Calculated properties

[r2SCAN] Hf4AgIn5 (P4/mmm): states at Fermi level with spin-orbit coupling = 0.50 per eV per atom